Simulation summary

Crystal & Space group & Case & Functional & Result \\
\hline
YP3O9 & P21/m & (10-1) surface, ending in 2 O over 2 O (out of P2O2), O, 2 P (out of P2O2), PO, 2 O and 2 O & r2SCAN meta-GGA & filled surface states above valence top 2.17 eV; empty surface states below conduction bottom 1.66 eV; tensile surface stress averaged over directions 0.1 N/m \\
tetragonal potassium hexafluoroniobate (KNbF$_{6}$) & P4$_{2}$/mcm, tetragonal & (001) face, terminated by half a plane of K, with 2 F beneath & r2SCAN meta-GGA & filled surface states above valence top 0.12 eV; tensile surface stress averaged over directions -0.3 N/m \\
monoclinic YBiO$_{4}$(001) surface & P2/c, monoclinic & terminated by half a plane of O, with half a plane of O, O and YBi beneath & r2SCAN meta-GGA & filled surface states above valence top 0.12 eV; tensile surface stress averaged over directions 1.1 N/m \\
orthorhombic Y$_{3}$CoO$_{6}$(110) surface & Cmc2$_{1}$, orthorhombic & O-terminated, with Y beneath & r2SCAN+U & filled surface states above valence top 0.15 eV; tensile surface stress averaged over directions 0.2 N/m \\
Mg3Nb2O8 & Cmce & (001) surface, ending in half a plane of Mg2O2 over O, Nb, MgO4, Nb, O and Mg2O2 & r2SCAN meta-GGA & filled surface states above valence top 0.11 eV; empty surface states below conduction bottom 0.42 eV; tensile surface stress averaged over directions 1.7 N/m \\
monoclinic MoTe$_{2}$O$_{7}$(001) surface & P2$_{1}$/c, monoclinic & O-terminated, with MoO$_{2}$ beneath & r2SCAN meta-GGA & filled surface states above valence top 0.37 eV; tensile surface stress averaged over directions -0.1 N/m \\
orthorhombic Li$_{2}$FeBr$_{4}$(201) surface & Cmmm, orthorhombic & Br-terminated, with Li$_{2}$FeBr$_{2}$ beneath & r2SCAN+U & filled surface states above valence top 0.14 eV; empty surface states below conduction bottom 0.17 eV; tensile surface stress averaged over directions 0.4 N/m \\
tetragonal Ti$_{2}$Pt$_{2}$GaSb(101) surface & I$\bar{4}$2d, tetragonal & terminated by half a plane of Pt, with TiSb, Pt and TiGa beneath & r2SCAN meta-GGA & filled surface states above valence top 0.24 eV; empty surface states below conduction bottom 0.49 eV; tensile surface stress averaged over directions 2.1 N/m \\
Bi3ScO6 & R-3 & (10-10) surface, ending in Bi over Bi, O (out of 3 O), O, 2 O (out of 3 O) and BiO & r2SCAN meta-GGA & filled surface states above valence top 0.10 eV; tensile surface stress averaged over directions 0.3 N/m \\
monoclinic SrV(PO$_{4}$)$_{2}$(11$\bar{1}$) surface & C2/m, monoclinic & O-terminated, with half a plane of Sr and PO beneath & r2SCAN+U & filled surface states above valence top 0.43 eV; tensile surface stress averaged over directions -0.6 N/m \\
monoclinic BaCaGaF$_{7}$(010) surface & P2/c, monoclinic & terminated by half a plane of F, with 2 F beneath & r2SCAN meta-GGA & filled surface states above valence top 0.33 eV; tensile surface stress averaged over directions 0.5 N/m \\
corundum-type indium oxide(0001) surface & - & In-terminated, with 3 O beneath & r2SCAN meta-GGA & filled surface states above valence top 0.22 eV; tensile surface stress averaged over directions -2.1 N/m \\
La2TiO5 & Pnma & (001) surface, ending in O over La & r2SCAN meta-GGA & filled surface states above valence top 0.23 eV; empty surface states below conduction bottom 0.49 eV; tensile surface stress averaged over directions 2.1 N/m \\
orthorhombic NaNb$_{6}$O$_{15}$F(010) surface & Amm2, orthorhombic & Nb$_{2}$O$_{3}$-terminated, with O beneath & r2SCAN meta-GGA & filled surface states above valence top 0.63 eV; tensile surface stress averaged over directions 3.6 N/m \\
monoclinic C$_{12}$H$_{8}$N$_{2}$O$_{6}$U(010) surface & Cc, monoclinic & terminated by half a plane of O, with H (out of C$_{2}$OH), half a plane of C, H, C$_{2}$O (out of C$_{2}$OH), half a plane of O and C beneath & r2SCAN+rVV10 & filled surface states above valence top 0.30 eV; tensile surface stress averaged over directions 0.1 N/m \\
tetragonal KPdPS$_{4}$(112) surface & P4$_{2}$/mnm, tetragonal & terminated by half a plane of P, with S beneath & r2SCAN+rVV10 & filled surface states above valence top 0.94 eV; empty surface states below conduction bottom 0.12 eV; tensile surface stress averaged over directions 0.0 N/m \\